DFT results

* TiO2 (space group I41/amd): DFT-HSE06 unit cell volume 287.8 Å³, number of formula units Z 4
* VTiO4 (space group I4_1md): DFT-PBEsol volume of the conventional unit cell (24 atoms) 240.9 Å³
* SiP (space group R-3m): r2SCAN+rVV10 volume of the unit cell (hexagonal axes, Z = 6) 245.8 Å³
* Zr3Se2Te4 (space group P-3m1): HSE06+D3(BJ) cell volume 237.4 Å³, number of atoms in the cell 9